First-principles data

Task: estimate the r2SCAN+SOC result for Zn2Nb3 in No. 139.
Answer: cell volume 167.5 Å³ and number of formula units Z 2

Q: What does hybrid DFT (HSE06) give for CuAl2 in No. 139?
A: The cell volume is 87.56 Å³ and the number of formula units Z is 2.

Q: What does mBEEF give for FeTa2Si2 in No. 127?
A: The cell volume (Z = 2) is 137.5 Å³.

Task: estimate the DFT (r2SCAN) result for AgAu2In in P4/mmm.
Answer: cell volume 73.76 Å³, number of atoms in the cell 4 and volume per atom 18.44 Å³

Task: estimate the DFT-PBEsol result for Sn2SbNbO6 in Amm2.
Answer: cell volume (20 atoms) 327.0 Å³

Q: What does DFT (r2SCAN) give for GaAg2SrS4 in No. 121?
A: The cell volume (Z = 2) is 348.1 Å³ and the volume per atom is 21.76 Å³.

Q: What does DFT (r2SCAN) give for SnSc2 in No. 129?
A: The cell volume (Z = 2) is 143.4 Å³ and the volume per atom is 23.89 Å³.

Task: estimate the HSE03 result for CoV2 in No. 140.
Answer: cell volume 146.3 Å³ and number of atoms in the cell 12

Q: What does DFT-PBEsol give for Pb8S2TeSe5 in No. 139?
A: The cell volume is 910.8 Å³ and the number of atoms in the cell is 32.

Task: estimate the MACE-MPA-0 (machine-learned potential) result for Ir8Ru3 in No. 12.
Answer: cell volume 314.3 Å³ and number of formula units Z 2

Q: What does r2SCAN+U give for W2AlLiO8 in No. 8?
A: The cell volume (24 atoms) is 283.2 Å³.

Task: estimate the r2SCAN+rVV10 result for C10H6Br4Cl2CoN2 in No. 117.
Answer: cell volume 693.0 Å³ and number of formula units Z 2

Q: What does SevenNet-0 (machine-learned potential) give for A15 vanadium-gallium in No. 223?
A: The cell volume is 109.8 Å³, the number of atoms in the cell is 8 and the volume per atom is 13.72 Å³.

Task: estimate the HSEsol result for defect chalcopyrite zinc gallium selenide.
Answer: cell volume 328.9 Å³ and number of atoms in the cell 14

Task: estimate the DFT-PBEsol result for D03 W3Ta.
Answer: cell volume (Z = 4) 257.3 Å³

Q: What does hybrid DFT (HSE06) give for Hg4CdSeTe4 in No. 44?
A: The cell volume is 680.4 Å³ and the number of formula units Z is 2.